Calculated properties

We ran PBEsol+DMFT on tetragonal ZrIrNiSi2 (zirconium iridium nickel silicide) [I-4m2] and found that its electronic specific heat coefficient C_el/T is 5.585 mJ/(mol K²).
When Ta6MoW3 [Amm2] is calculated with PBEsol+DMFT, the electronic specific heat coefficient C_el/T is 20.80 mJ/(mol K²).
When rhombohedral YNiAuZn intermetallic [R3m] is calculated with PBEsol+DMFT, the electronic specific heat coefficient C_el/T is 5.900 mJ/(mol K²).
When Sc3Mg2Zn2 [C2/m] is calculated with DFT-r2SCAN, the E_hull is 64 meV/atom, the cohesive energy (E_coh) is 2.82 eV per atom, the density of states at the Fermi level is 0.84 per eV per atom, the unenhanced Sommerfeld coefficient γ is 13.86 mJ/(mol K²) and the density is 3.66 g/cc.
We ran DFT-r2SCAN on orthorhombic CaGe4O12Y2 [Cmme] and found that its entropy of lattice vibrations at 50 K is 21 J/(mol K), its entropy of lattice vibrations at 100 K is 87 J/(mol K), its entropy of lattice vibrations at 200 K is 236 J/(mol K), its entropy of lattice vibrations at 298 K is 361 J/(mol K), its entropy of lattice vibrations at 600 K is 638 J/(mol K) and its entropy of lattice vibrations at 1000 K is 866 J/(mol K).
Experimentally, Ti3InN (Pm-3m) has a density of 6.15 g/cm³ (cubic, X-ray density). We ran DFT-r2SCAN on Ti3InN [Pm-3m] and found that its E_hull is 28 meV/atom, its cohesive energy (E_coh) is 5.22 eV per atom, its density of states at the Fermi level is 0.43 per eV per atom, its unenhanced Sommerfeld coefficient γ is 5.00 mJ/(mol K²) and its density is 6.13 g/cc.
We ran r²SCAN+rVV10 on Ba3Mg2As4 [C2/m] and found that its E_hull is 7 meV/atom, its cohesive energy (E_coh) is 3.72 eV per atom, its density of states at the Fermi level is 0.07 per eV per atom, its unenhanced Sommerfeld coefficient γ is 1.44 mJ/(mol K²) and its density is 4.79 g/cc.
We ran DFT-r2SCAN on monoclinic Mg2TiPd8 intermetallic [C2/m] and found that its E_hull is 54 meV/atom, its cohesive energy (E_coh) is 4.25 eV per atom, its density of states at the Fermi level is 0.53 per eV per atom, its unenhanced Sommerfeld coefficient γ is 13.8 mJ/(mol K²) and its density is 9.43 g/cc.
When orthorhombic RuPdNi2B2 (ruthenium palladium nickel boride) [Fmm2] is calculated with PBEsol+DMFT, the electronic specific heat coefficient C_el/T is 8.766 mJ/(mol K²).
We ran r²SCAN+rVV10 on Y3AsTe2 [C2/m] and found that its E_hull is 12 meV/atom, its cohesive energy (E_coh) is 5.22 eV per atom, its density of states at the Fermi level is 0.40 per eV per atom, its unenhanced Sommerfeld coefficient γ is 5.70 mJ/(mol K²), its density is 6.01 g/cc and its energy of formation including the spin-orbit interaction is -1.699 eV per atom.
When orthorhombic Sr3Ir2Sn2 intermetallic [Pbcm] is calculated with DFT-r2SCAN, the E_hull is 14 meV/atom, the cohesive energy (E_coh) is 4.35 eV per atom, the density of states at the Fermi level is 0.38 per eV per atom, the unenhanced Sommerfeld coefficient γ is 6.23 mJ/(mol K²), the density is 7.78 g/cc and the energy of formation including the spin-orbit interaction is -0.595 eV per atom.
We ran PBEsol+DMFT on hexagonal Ba2Co3Rh3Pb4 intermetallic [P6/mmm] (periodic 2/2 multilayer) and found that its electronic specific heat coefficient C_el/T is 102.95 mJ/(mol K²).
When monoclinic Y4Ni3Pt intermetallic [Pm] is calculated with DFT-r2SCAN, the E_hull is 1 meV/atom, the cohesive energy (E_coh) is 5.13 eV per atom, the density of states at the Fermi level is 0.70 per eV per atom, the unenhanced Sommerfeld coefficient γ is 13.20 mJ/(mol K²), the density is 7.30 g/cc and the energy of formation including the spin-orbit interaction is -0.613 eV per atom.
We ran DFT-r2SCAN on monoclinic FeRuTe4 (iron ruthenium telluride) [P2/m] and found that its entropy of lattice vibrations at 50 K is 15.0 J/(mol K), its entropy of lattice vibrations at 100 K is 60.0 J/(mol K), its entropy of lattice vibrations at 200 K is 139.8 J/(mol K), its entropy of lattice vibrations at 298 K is 194.4 J/(mol K), its entropy of lattice vibrations at 600 K is 295.2 J/(mol K) and its entropy of lattice vibrations at 1000 K is 371.4 J/(mol K).
When monoclinic TiTaBi2 intermetallic [C2/m] is calculated with PET-MAD, harmonic, on a structure that the potential relaxed and DFT didn't, the MLIP ratio of the top to the bottom of the first phonon gap (1 if gapless) is 1, the E_ZP (ML potential) is 21.5 meV/atom and the MLIP vibrational entropy S_vib at 298 K is 171.2 J/(mol K).
We ran DFT-r2SCAN on Zr4Pd2N [Fd-3m] and found that its E_hull is 0.0 meV/atom, its cohesive energy (E_coh) is 6.12 eV per atom, its density of states at the Fermi level is 0.64 per eV per atom, its unenhanced Sommerfeld coefficient γ is 10.64 mJ/(mol K²) and its density is 8.08 g/cc.